amorphous Ta16.6Ba6.1Ti5.4Nb3.8O68.1 by r²SCAN+rVV10 (remark: a learned potential made the glass; this method failed its lab check; its conductivities tend to be low) → Allen-Feldman thermal conductivity (100 K) 0.331 W/(m K), Allen-Feldman thermal conductivity (150 K) 0.441 W/(m K), Allen-Feldman thermal conductivity (200 K) 0.522 W/(m K), Allen-Feldman thermal conductivity (250 K) 0.582 W/(m K), Allen-Feldman thermal conductivity (400 K) 0.683 W/(m K), Allen-Feldman thermal conductivity (500 K) 0.716 W/(m K)
amorphous Hf20Si10.2Al3.7O66 by r²SCAN+rVV10 (remark: a learned potential made the glass; this method failed its lab check; its conductivities tend to be low) → Allen-Feldman thermal conductivity (600 K) 0.795 W/(m K)
amorphous arsenic-selenium (12 at.% As and 88 at.% Se) by r²SCAN+rVV10 (remark: a learned potential made the glass; this method failed its lab check; its conductivities tend to be low) → Allen-Feldman thermal conductivity (100 K) 0.127 W/(m K), Allen-Feldman thermal conductivity (150 K) 0.133 W/(m K), Allen-Feldman thermal conductivity (200 K) 0.135 W/(m K), Allen-Feldman thermal conductivity (250 K) 0.137 W/(m K), Allen-Feldman thermal conductivity (400 K) 0.138 W/(m K), Allen-Feldman thermal conductivity (500 K) 0.138 W/(m K)
amorphous boron-carbon (35 at.% B and 65 at.% C, mass density 2.583 g cm⁻³) by r²SCAN+rVV10 (remark: a learned potential made the glass; this method failed its lab check; its conductivities tend to be low) → Allen-Feldman thermal conductivity (100 K) 0.469 W/(m K), Allen-Feldman thermal conductivity (150 K) 0.880 W/(m K), Allen-Feldman thermal conductivity (200 K) 1.29 W/(m K), Allen-Feldman thermal conductivity (250 K) 1.65 W/(m K), Allen-Feldman thermal conductivity (400 K) 2.38 W/(m K), Allen-Feldman thermal conductivity (500 K) 2.66 W/(m K)
amorphous In29Si9.2O61.8 by r²SCAN+rVV10 (remark: a learned potential made the glass; this method failed its lab check; its conductivities tend to be low) → Allen-Feldman thermal conductivity (600 K) 0.745 W/(m K)
amorphous germanium-tellurium-selenium-sulfur (20 at.% Ge, 50 at.% Te, 25 at.% Se and 5 at.% S) by r²SCAN+rVV10 (remark: a learned potential made the glass; this method failed its lab check; its conductivities tend to be low) → Allen-Feldman thermal conductivity (100 K) 0.116 W/(m K), Allen-Feldman thermal conductivity (150 K) 0.120 W/(m K), Allen-Feldman thermal conductivity (200 K) 0.122 W/(m K), Allen-Feldman thermal conductivity (250 K) 0.123 W/(m K), Allen-Feldman thermal conductivity (400 K) 0.124 W/(m K), Allen-Feldman thermal conductivity (500 K) 0.124 W/(m K)
amorphous La21.4Hf15.5O63.1 by r²SCAN+rVV10 (remark: a learned potential made the glass; this method failed its lab check; its conductivities tend to be low) → Allen-Feldman thermal conductivity (100 K) 0.414 W/(m K), Allen-Feldman thermal conductivity (150 K) 0.548 W/(m K), Allen-Feldman thermal conductivity (200 K) 0.639 W/(m K), Allen-Feldman thermal conductivity (250 K) 0.701 W/(m K), Allen-Feldman thermal conductivity (400 K) 0.792 W/(m K), Allen-Feldman thermal conductivity (500 K) 0.818 W/(m K)
amorphous Si15.3Y14.2Al9.8O48.5N12.1 by r²SCAN+rVV10 (remark: a learned potential made the glass; this method failed its lab check; its conductivities tend to be low) → Allen-Feldman thermal conductivity (600 K) 1.03 W/(m K)
amorphous C91H9 at 2.276 g/cm³ by r²SCAN+rVV10 (remark: a learned potential made the glass; this method failed its lab check; its conductivities tend to be low) → Allen-Feldman thermal conductivity (100 K) 0.411 W/(m K), Allen-Feldman thermal conductivity (150 K) 0.735 W/(m K), Allen-Feldman thermal conductivity (200 K) 1.05 W/(m K), Allen-Feldman thermal conductivity (250 K) 1.34 W/(m K), Allen-Feldman thermal conductivity (400 K) 1.96 W/(m K), Allen-Feldman thermal conductivity (500 K) 2.21 W/(m K)
amorphous germanium-antimony-sulfur (29 at.% Ge, 18 at.% Sb and 53 at.% S) by r²SCAN+rVV10 (remark: a learned potential made the glass; this method failed its lab check; its conductivities tend to be low) → Allen-Feldman thermal conductivity (100 K) 0.163 W/(m K), Allen-Feldman thermal conductivity (150 K) 0.181 W/(m K), Allen-Feldman thermal conductivity (200 K) 0.190 W/(m K), Allen-Feldman thermal conductivity (250 K) 0.194 W/(m K), Allen-Feldman thermal conductivity (400 K) 0.200 W/(m K), Allen-Feldman thermal conductivity (500 K) 0.202 W/(m K)
amorphous SiC:H (19 at.% Si, 50 at.% C and 31 at.% H, mass density 1.668 g cm⁻³) by r²SCAN+rVV10 (remark: a learned potential made the glass; this method failed its lab check; its conductivities tend to be low) → Allen-Feldman thermal conductivity (600 K) 0.659 W/(m K)
amorphous arsenic-selenium (46 at.% As and 54 at.% Se) by r²SCAN+rVV10 (remark: a learned potential made the glass; this method failed its lab check; its conductivities tend to be low) → Allen-Feldman thermal conductivity (600 K) 0.160 W/(m K)
amorphous Hf17.9Sc12.8La5.8O63.6 by r²SCAN+rVV10 (remark: a learned potential made the glass; this method failed its lab check; its conductivities tend to be low) → Allen-Feldman thermal conductivity (100 K) 0.399 W/(m K), Allen-Feldman thermal conductivity (150 K) 0.559 W/(m K), Allen-Feldman thermal conductivity (200 K) 0.678 W/(m K), Allen-Feldman thermal conductivity (250 K) 0.762 W/(m K), Allen-Feldman thermal conductivity (400 K) 0.892 W/(m K), Allen-Feldman thermal conductivity (500 K) 0.931 W/(m K)
amorphous germanium-arsenic-antimony-tellurium (31 at.% Ge, 25 at.% As, 13 at.% Sb and 31 at.% Te) by r²SCAN+rVV10 (remark: a learned potential made the glass; this method failed its lab check; its conductivities tend to be low) → Allen-Feldman thermal conductivity (600 K) 0.164 W/(m K)
amorphous SiC4.263 (mass density 2.140 g cm⁻³) by r²SCAN+rVV10 (remark: a learned potential made the glass; this method failed its lab check; its conductivities tend to be low) → Allen-Feldman thermal conductivity (100 K) 0.386 W/(m K), Allen-Feldman thermal conductivity (150 K) 0.628 W/(m K), Allen-Feldman thermal conductivity (200 K) 0.827 W/(m K), Allen-Feldman thermal conductivity (250 K) 0.984 W/(m K), Allen-Feldman thermal conductivity (400 K) 1.28 W/(m K), Allen-Feldman thermal conductivity (500 K) 1.38 W/(m K)
amorphous germanium-antimony-tellurium-selenium (44 at.% Ge, 14 at.% Sb, 31 at.% Te and 11 at.% Se) by r²SCAN+rVV10 (remark: a learned potential made the glass; this method failed its lab check; its conductivities tend to be low) → Allen-Feldman thermal conductivity (100 K) 0.153 W/(m K), Allen-Feldman thermal conductivity (150 K) 0.161 W/(m K), Allen-Feldman thermal conductivity (200 K) 0.164 W/(m K), Allen-Feldman thermal conductivity (250 K) 0.166 W/(m K), Allen-Feldman thermal conductivity (400 K) 0.167 W/(m K), Allen-Feldman thermal conductivity (500 K) 0.168 W/(m K)
amorphous In77Sn23 oxide by r²SCAN+rVV10 (remark: a learned potential made the glass; this method failed its lab check; its conductivities tend to be low) → Allen-Feldman thermal conductivity (100 K) 0.435 W/(m K), Allen-Feldman thermal conductivity (150 K) 0.569 W/(m K), Allen-Feldman thermal conductivity (200 K) 0.663 W/(m K), Allen-Feldman thermal conductivity (250 K) 0.728 W/(m K), Allen-Feldman thermal conductivity (400 K) 0.826 W/(m K), Allen-Feldman thermal conductivity (500 K) 0.855 W/(m K)
amorphous Sn23.8Zn9.3W2.5O64.4 by r²SCAN+rVV10 (remark: a learned potential made the glass; this method failed its lab check; its conductivities tend to be low) → Allen-Feldman thermal conductivity (600 K) 0.853 W/(m K)
amorphous arsenic-selenium (49 at.% As and 51 at.% Se) by r²SCAN+rVV10 (remark: a learned potential made the glass; this method failed its lab check; its conductivities tend to be low) → Allen-Feldman thermal conductivity (100 K) 0.136 W/(m K), Allen-Feldman thermal conductivity (150 K) 0.146 W/(m K), Allen-Feldman thermal conductivity (200 K) 0.150 W/(m K), Allen-Feldman thermal conductivity (250 K) 0.152 W/(m K), Allen-Feldman thermal conductivity (400 K) 0.154 W/(m K), Allen-Feldman thermal conductivity (500 K) 0.155 W/(m K)
amorphous germanium-tellurium-selenium (24 at.% Ge, 11 at.% Te and 65 at.% Se) by r²SCAN+rVV10 (remark: a learned potential made the glass; this method failed its lab check; its conductivities tend to be low) → Allen-Feldman thermal conductivity (100 K) 0.115 W/(m K), Allen-Feldman thermal conductivity (150 K) 0.122 W/(m K), Allen-Feldman thermal conductivity (200 K) 0.125 W/(m K), Allen-Feldman thermal conductivity (250 K) 0.127 W/(m K), Allen-Feldman thermal conductivity (400 K) 0.129 W/(m K), Allen-Feldman thermal conductivity (500 K) 0.129 W/(m K)
amorphous Zr15.7Nb11Ti4.7O68.5 by r²SCAN+rVV10 (remark: a learned potential made the glass; this method failed its lab check; its conductivities tend to be low) → Allen-Feldman thermal conductivity (600 K) 1.16 W/(m K)
amorphous germanium-antimony-phosphorus-selenium (23 at.% Ge, 31 at.% Sb, 7 at.% P and 39 at.% Se) by r²SCAN+rVV10 (remark: a learned potential made the glass; this method failed its lab check; its conductivities tend to be low) → Allen-Feldman thermal conductivity (600 K) 0.177 W/(m K)
amorphous Hf28.4Ta4.2O67.4 by r²SCAN+rVV10 (remark: a learned potential made the glass; this method failed its lab check; its conductivities tend to be low) → Allen-Feldman thermal conductivity (100 K) 0.402 W/(m K), Allen-Feldman thermal conductivity (150 K) 0.555 W/(m K), Allen-Feldman thermal conductivity (200 K) 0.674 W/(m K), Allen-Feldman thermal conductivity (250 K) 0.762 W/(m K), Allen-Feldman thermal conductivity (400 K) 0.907 W/(m K), Allen-Feldman thermal conductivity (500 K) 0.953 W/(m K)
amorphous silicon-oxygen (92 at.% Si and 8 at.% O, mass density 2.261 g cm⁻³) by r²SCAN+rVV10 (remark: a learned potential made the glass; this method failed its lab check; its conductivities tend to be low) → Allen-Feldman thermal conductivity (600 K) 0.808 W/(m K)